First-principles data

r2SCAN+rVV10 with HSE06 band edges run on Tb2BaS4 (Pnma), H interstitial (H_i), in the growth limit that most favours this defect finished: formation energy at the VBM for charge state +1 = -0.05 eV, formation energy at the VBM for charge state -1 = 3.69 eV
r2SCAN run on PbPdB2O6 (R-3) finished: electron effective mass m* = 2.80 m_0
r2SCAN run on Nb8Ir (I4/mmm) finished: ε′(633 nm) = -12, imaginary permittivity ε″ at 633 nm = 30
HSE06 + SOC run on TeSe2 (R-3m), electrons finished: S at carrier concentration 1e+18 cm⁻³ and T = 600 K = -123 μV/K, S at carrier concentration 1e+19 cm⁻³ and T = 600 K = -134 μV/K, S at carrier concentration 1e+20 cm⁻³ and T = 600 K = -82 μV/K
PBEsol run on Nb2Ta3 (C2/m) finished: density of states within about 0.2 eV of the Fermi energy = 1.388 states/eV per atom, isotropic shear modulus μ (Hill approximation) = 58.45 GPa, VRH-averaged elastic modulus E = 159.6 GPa, ν_VRH = 0.366, polycrystalline longitudinal sound velocity = 4.481 km/s, polycrystalline transverse sound velocity = 2.062 km/s
HSE06 run on Th2N2Se (P6_3/mmc) finished: computed band gap Eg = 2.32 eV
r2SCAN run on L12 scandium trialuminide finished: superconducting transition temperature for μ* = 0.10 = 0.00 K, superconducting transition temperature for μ* = 0.16 = 0.00 K
MACE-MPA-0 (machine-learned potential) run on Sc2LaNC2 (P-3m1) finished: lowest zone-centre optic mode frequency (negative when imaginary) = 63.71 cm⁻¹
r2SCAN+rVV10, against HSE06's band edges run on ordered AlSb0.75As0.25 (P-43m), Pd at the Al position (Pd_Al) finished: donor level below the CBM = 1.02 eV, EA − EV = 0.70 eV, min(ET − EV, EC − ET) for the deepest defect level = 0.70 eV
r2SCAN run on Al4Cu2Y3 (C2/m) finished: elastic constant C46 = -0.8 GPa
r2SCAN run on InHgRbBr6 (P312) finished: V/N = 37.4 A^3/atom
r2SCAN+U run on NbW3P6O24 (P1) finished: number of electrons in occupied 4d states per Nb atom = 2.5, occupied Nb 4d band centre relative to the VBM = -7.07 eV, number of electrons in occupied 5d states per W atom = 3.5, occupied W 5d band centre relative to the VBM = -5.04 eV, number of electrons in occupied 3p states per P atom = 1.0, occupied P 3p band centre relative to the VBM = -7.75 eV
r2SCAN run on InIr2Ba2 (C2/c) finished: magnitude of the In quadrupole coupling constant = 253 MHz, highest pure quadrupole resonance frequency of indium = 40.9 MHz
PBEsol run on Cs2NaLiS2 (P-4m2) (remark: without LO-TO splitting) finished: maximum zone-center phonon frequency (no LO-TO splitting) = 301 cm⁻¹
r2SCAN + SOC run on half-Heusler SnAuEr (F-43m) (remark: The undoped crystal's own electrons and holes change the coefficient by 10 μV/K or more up to 10²⁰ per cm³ at 300 K, up to 10²⁰ at 600 K and up to 10²⁰ at 900 K, and the second set's often at heavier doping and lower temperature too. Those values, of which some even have their sign reversed, hang on the overlap, and on giving electrons and holes the same relaxation time. r2SCAN can close a real gap. In the DFT code and without spin-orbit coupling, HSE06 gives these bands a gap of 0.20 eV) finished: intrinsic Seebeck coefficient at 300 K = -37 μV/K, intrinsic Seebeck coefficient at 600 K = -40 μV/K, intrinsic Seebeck coefficient at 900 K = -42 μV/K
r2SCAN run on matlockite-type barium chloride fluoride finished: electron effective mass for density of states calculations = 0.58 m_0, electron effective density of states (Nc) at 300 K = 1.1e+19 cm^-3, energy separation to the next conduction band = 0.98 eV, hole effective mass mp* = 3.1 m_0, density of states effective mass of holes = 3.3 m_0, VB effective density of states at 300 K = 1.5e+20 cm^-3
r2SCAN run on SnGa3Ir2Ca2 (Cm) finished: computed band-gap energy (incl. SOC) = 0.00 eV
PBEsol run on CdIr7 (Fm-3m) finished: polycrystalline longitudinal sound velocity = 5.203 km/s, polycrystalline transverse sound velocity = 2.884 km/s, Debye temperature from elastic constants = 392.4 K
r2SCAN run on Ba2BN2F (Pnma), at 300 K finished: CV/V = 1.70 MJ/(m³ K)
r2SCAN run on strontium selenite (Pnma) finished: G = 28.9 GPa, Young modulus = 73.9 GPa, Poisson ratio (ν) = 0.28, crystallographic density Dx = 4.65 g/cm^3, bulk modulus = 55.1 GPa, A^U = 0.80
SevenNet-0 (machine-learned potential) run on SrMn2Bi2 (I4/mmm), at 0.5 GPa (remark: doubtful: it relaxed to a cell whose proportions differ from the given one's by over 8%) finished: lowest zone-centre optic mode frequency (negative when imaginary) = 32.41 cm⁻¹
r2SCAN run on WTi2P2 (P4/mbm) finished: resistivity × MFP, worst axis = 13.1 ×10⁻¹⁶ Ω m²
HSE06 run on bixbyite indium(III) oxide (Ia-3), O–Hf complex (O_i–Hf_In) finished: metastable (1+/0) level relative to the valence band maximum = 2.39 eV, metastable (1+/0) level's depth below the conduction band minimum = 0.21 eV, metastable (0/1-) level relative to the valence band maximum = 1.75 eV, metastable (0/1-) level's depth below the conduction band minimum = 0.85 eV
r2SCAN+rVV10 run on lanthanum dihydride (111) on top of CaMg2Sb2 (0001) finished: shortest interatomic distance across the interface = 2.02 Å, interface dipole barrier = -0.27 eV